DFT results

Ba$_2$Y(CO$_3$)$_2$F$_3$ [Pbcn] by DFT-r2SCAN => Ba rms displacement from equilibrium along a, ⟨u_a²⟩^(1/2), at 298 K 0.096 Å, rms displacement of Ba along the b axis at 298 K 0.089 Å, rms displacement of Ba along c at 298 K 0.083 Å, Y rms displacement from equilibrium along a, ⟨u_a²⟩^(1/2), at 298 K 0.077 Å, rms displacement of Y along the b axis at 298 K 0.084 Å, rms displacement of Y along c at 298 K 0.075 Å
rhombohedral nickel carbide by DFT-r2SCAN => rms displacement of Ni along c at 298 K 0.077 Å, r.m.s. amplitude of thermal vibration of Ni transverse to the c-axis at T = 298 K 0.075 Å, rms displacement of C along c at 298 K 0.071 Å, r.m.s. amplitude of thermal vibration of C transverse to the c-axis at T = 298 K 0.073 Å
Mg$_3$SeS$_2$ [Cc] by DFT-r2SCAN => S rms displacement from equilibrium along a, ⟨u_a²⟩^(1/2), at 298 K 0.106 Å, rms displacement of S along the b axis at 298 K 0.106 Å, rms displacement of S along c at 298 K 0.109 Å
BaCaMnTe$_3$ [Pnma] by r²SCAN+rVV10 => Ba rms displacement from equilibrium along a, ⟨u_a²⟩^(1/2), at 298 K 0.116 Å, rms displacement of Ba along the b axis at 298 K 0.120 Å, rms displacement of Ba along c at 298 K 0.122 Å, Ca rms displacement from equilibrium along a, ⟨u_a²⟩^(1/2), at 298 K 0.139 Å, rms displacement of Ca along the b axis at 298 K 0.134 Å, rms displacement of Ca along c at 298 K 0.145 Å